crystal, symmetry, case, theory, "O K-edge E0 (first inflection, FCH) [eV]", position of the lowest-energy peak in the oxygen K-edge X-ray absorption spectrum calculated with a full 1s core hole [eV], σ_abs at the first O K-edge XAS peak (FCH) [Mb], O K-edge XANES main peak position with a full core hole [eV]
orthorhombic O3Sr, "Aea2, orthorhombic", "element: O, hole: whole", "r²SCAN, with a whole hole", 531.1, 531.5, 2.571, 531.5